First-principles data

We ran GGA-PBEsol on Pd4Pt4Si3Ge (I4mm) and found that its cell volume is 359.5 Å³ and its number of formula units Z is 2.
When CoNiGa<sub>2</sub> (P4/mmm, No. 123) is calculated with r²SCAN, the unit cell volume (Z = 1) is 47.51 Å³.
We ran r²SCAN on FrCuF<sub>3</sub> (I4/mcm, No. 140) and found that its conventional cell volume (Z = 4) is 348.1 Å³.
We ran GGA-PBEsol on Al<sub>4</sub>B<sub>3</sub>Sb<sub>7</sub> (Imm2, No. 44) and found that its volume of the unit cell (Z = 2) is 671.5 Å³.